r2SCAN, harmonic run on B4Th [P4/mbm], element: Th finished: r2SCAN ratio of the top to the bottom of the first phonon gap (1 if gapless) = 1.98, r2SCAN-calculated energy of zero-point motion = 96.9 meV/atom, DFT (r2SCAN) vibrational entropy at T = 298 K = 67.0 J/(mol K), thorium phonon band centre ω_av (r2SCAN) = 118 cm^-1, mean force constant of Th (r2SCAN) = 212 N/m, single-axis r.m.s. atomic displacement √⟨u²⟩ of Th at T = 0 K (r2SCAN meta-GGA) = 0.0255 Å
r2SCAN, harmonic run on scheelite-type KO4Ru finished: r2SCAN ratio of the top to the bottom of the first phonon gap (1 if gapless) = 1.25, r2SCAN-calculated energy of zero-point motion = 60.3 meV/atom, DFT (r2SCAN) vibrational entropy at T = 298 K = 168.6 J/(mol K)
r2SCAN, harmonic run on CaZnAlSbO6 [P42/n] finished: r2SCAN ratio of the top to the bottom of the first phonon gap (1 if gapless) = 1, r2SCAN-calculated energy of zero-point motion = 71.4 meV/atom, DFT (r2SCAN) vibrational entropy at T = 298 K = 168 J/(mol K), harmonic ρc_v(298 K) from r2SCAN = 2.95 MJ/(m³·K)
r2SCAN, harmonic run on O8SiZr3 [I-42m] finished: r2SCAN ratio of the top to the bottom of the first phonon gap (1 if gapless) = 1.02, r2SCAN-calculated energy of zero-point motion = 78.6 meV/atom, DFT (r2SCAN) vibrational entropy at T = 298 K = 191 J/(mol K)
r2SCAN, harmonic run on FeSi-type OsSi [P213] finished: r2SCAN ratio of the top to the bottom of the first phonon gap (1 if gapless) = 1.3, r2SCAN-calculated energy of zero-point motion = 48.2 meV/atom, DFT (r2SCAN) vibrational entropy at T = 298 K = 50.0 J/(mol K)
r2SCAN, harmonic run on Ti3Ta2C4 [P-3m1] finished: r2SCAN ratio of the top to the bottom of the first phonon gap (1 if gapless) = 1.16, r2SCAN-calculated energy of zero-point motion = 75.3 meV/atom, DFT (r2SCAN) vibrational entropy at T = 298 K = 145.8 J/(mol K)
r2SCAN, harmonic run on CsTlHg2S4 [I222] finished: r2SCAN ratio of the top to the bottom of the first phonon gap (1 if gapless) = 1.14, r2SCAN-calculated energy of zero-point motion = 26.8 meV/atom, DFT (r2SCAN) vibrational entropy at T = 298 K = 351.2 J/(mol K)
r2SCAN, harmonic run on BiHf2O8Y [P-1] finished: r2SCAN ratio of the top to the bottom of the first phonon gap (1 if gapless) = 1.01, r2SCAN-calculated energy of zero-point motion = 63.5 meV/atom, DFT (r2SCAN) vibrational entropy at T = 298 K = 247 J/(mol K)
r2SCAN, harmonic run on HoGa2 [P6/mmm] finished: r2SCAN ratio of the top to the bottom of the first phonon gap (1 if gapless) = 1, r2SCAN-calculated energy of zero-point motion = 25.6 meV/atom, DFT (r2SCAN) vibrational entropy at T = 298 K = 117.9 J/(mol K)
r2SCAN, harmonic run on Au5Pd5Y2 [C2/m] finished: r2SCAN ratio of the top to the bottom of the first phonon gap (1 if gapless) = 1.07, r2SCAN-calculated energy of zero-point motion = 20.6 meV/atom, DFT (r2SCAN) vibrational entropy at T = 298 K = 514 J/(mol K)
r2SCAN, harmonic run on Dy2MgS4 [Cmc21] finished: r2SCAN ratio of the top to the bottom of the first phonon gap (1 if gapless) = 1, r2SCAN-calculated energy of zero-point motion = 36.3 meV/atom, DFT (r2SCAN) vibrational entropy at T = 298 K = 213.5 J/(mol K)
r2SCAN, harmonic run on B1 CaPo finished: r2SCAN ratio of the top to the bottom of the first phonon gap (1 if gapless) = 1.55, r2SCAN-calculated energy of zero-point motion = 19.7 meV/atom, DFT (r2SCAN) vibrational entropy at T = 298 K = 90.4 J/(mol K)